Calculated properties

AgGaxAl1−xO2 (x = 0.9) (R-3m), random alloy by r2SCAN => mixing energy per atom (ΔE_mix) 1.6 meV/atom, ΔH_mix/[x(1 − x)] 0.072 eV per shared site, density 7.18 g/cm3, (V − V_Vegard)/V_Vegard 0.0 %
tetragonal YTi2N3 (I4/mmm), at 1.5 GPa by r2SCAN => volumetric change -0.670 %
WP4O13 (P-1) by r2SCAN+rVV10 => G-modulus 27.1 GPa, Young's modulus of elasticity 63.9 GPa, lateral contraction ratio ν 0.18, density 3.78 g/cm3, K 23.0 GPa, elastic anisotropy index Aᵁ 4.2
tetragonal Ga2GeTe (I-42d) by r2SCAN+rVV10 => E_f -0.2 eV per atom
film of tetragonal Hf5Te4(110) on orthorhombic Sb2S3(100) by r2SCAN+rVV10 with HSE06 band edges (remark: this method failed a lab check: a barrier's change between two metals on one substrate) => Schottky barrier to the conduction band 0.60 eV, Schottky barrier to the valence band 1.18 eV
monoclinic Sr2Ge3O8 (C2/m), lanthanum replacing strontium, at the chemical potential limit most favorable to the defect by r2SCAN with HSE06 band edges => formation energy at the VBM for charge state +1 -3.02 eV, formation energy at the VBM for charge state -1 5.64 eV
monoclinic Sr8Mn2FeN8 (C2/m) by r2SCAN => net magnetization 0.0 μB/atom
CoSi2–BeTe(110) interface by r2SCAN => specific interfacial energy 1.68 J/m²
orthorhombic MgSiN2 (Pna21) by AMSET without the carriers' screening of phonons (r2SCAN's bands fitted to HSE06's, with spin-orbit coupling) => p-type carrier mobility at 900 K computed with AMSET 2 cm² V⁻¹ s⁻¹, peak thermoelectric power factor (PF) for holes calculated with AMSET at 900 K 5.6 μW/(cm K²), AMSET-predicted Seebeck coefficient α at nh = 10¹⁹ cm⁻³ and T = 900 K 546 μV K⁻¹, dimensionless figure of merit at 900 K, optimized over hole concentration, for an assumed phonon thermal conductivity 0.43, hole mobility μh at 900 K along the second-highest-mobility axis (AMSET) 1 cm² V⁻¹ s⁻¹, 1/τ_POP (holes, pure crystal, 900 K) 371.1 per ps
trigonal RuAuF6 (P-31c) by SevenNet-0 (machine-learned potential) (remark: without LO-TO splitting) => top zone-centre optical mode 552 cm-1
V6FePt (Pm-3) by r2SCAN + SOC => Fe orbital magnetic moment (spin quantization axis along a) 0.035 μB
FeSeO4 (Pmn21) by r2SCAN+U => Néel temperature 24 K, T_MFA 37 K, Weiss temperature -52 K, magnon bandwidth W 5.7 meV, fastest spin-wave speed 2.6 km s⁻¹, velocity of the slowest spin waves 0.83 km s⁻¹